compound & space group & case & method & remark & result \\
\hline
Hf5C2Ge2Sn & R3m & - & r²SCAN & - & lowest optical phonon at the zone centre (negative if imaginary) -42.55 cm⁻¹ \\
NdNiC2 & Amm2 & (0 1 1) surface plane, terminated by half a layer of Nd, with Ni beneath & r²SCAN & - & work function 2.10 eV \\
h-boron nitride & P63/mmc & nitrogen-on-boron antisite defect & HSE06 & - & net spin moment (charge +1) 1 μB; net spin moment (charge 0) 0 μB \\
palladium monogermanide (PdGe) & P213 & under an applied pressure of 5 GPa & HSE12s & - & lowest optical phonon at the zone centre (negative if imaginary) 59.76 cm⁻¹ \\
Sc2IrAl & P4/mmm & - & BEEF-vdW & without LO-TO splitting & highest zone-center phonon frequency 284 cm⁻¹ \\
strontium stannate (SrSnO3) & Cmcm & - & r²SCAN & - & elastic constant (C11) 330 GPa; elastic constant (C12) 62.8 GPa; elastic constant (C13) 52.2 GPa; elastic constant (C22) 209 GPa; elastic constant (C23) 118 GPa; elastic constant (C33) 294 GPa \\
Ba2TeSe & R-3m & - & r2SCAN + SOC & - & undoped Seebeck coefficient (900 K) -482 μV/K \\
Y10OsAl3 & P63/mmc & - & r²SCAN & - & calculated band gap 0.00 eV \\
ScZr2Mn & I4/mmm & - & r²SCAN & metallic, and in good metals electrons carry most of the heat & bulk over shear modulus 2.72; longitudinal sound speed 4.47 km/s; transverse sound speed 2.22 km/s; mean sound speed 2.49 km/s; Debye temperature 267 K; minimum lattice thermal conductivity 0.64 W/(m K) \\
Mg4RhCu & P4/mmm & - & GGA-PBEsol & - & resistivity at 300 K 6.0 μΩ cm \\
Hf2ZrS3Te3 & P3m1 & - & rVV10 & - & calculated band gap 0.00 eV \\
FeSi-type RuGe & - & - & r2SCAN, without spin-orbit coupling, at 300 K & - & density-of-states mass of the electrons 18.41 mₑ; density-of-states mass of the holes 5.79 mₑ \\